Ag3RhF6 (space group C2/m) was studied in r2SCAN, where its C46 equals -4.1 GPa.

Within r2SCAN, h-YInO3 (remark: signs depend on the cell's orientation) is found to have a piezoelectric coefficient d15 of 0.1 pC/N, a piezoelectric coefficient d31 of -0.1 pC/N and a piezoelectric coefficient d33 of 0.0 pC/N.

Within r2SCAN+rVV10, Tl2RaS2 (space group R-3m) is found to have a mean Bader charge on thallium atoms of 0.48 e, a mean Bader charge on radium atoms of 1.47 e and a mean Bader charge on sulfur atoms of -1.21 e.

ZnSe2 (space group Fm-3m) was studied in r2SCAN, where its DOS near E_F (about ±0.2 eV) equals 0.561 states/eV per atom and its mean Fermi speed equals 9.266 10⁵ m/s.